{"formula": "thallium copper ruthenium chloride TlCu2RuCl8", "sg": "P-1", "xc": "r2SCAN+rVV10", "volume of the conventional unit cell [Å³]": 286.9, "number of formula units Z": 1, "volume per atom [Å³]": 23.91}
{"formula": "InSiTe3", "sg": "P-31m", "xc": "vdW-DF-cx", "volume of the conventional unit cell (Z = 2) [Å³]": 307.0}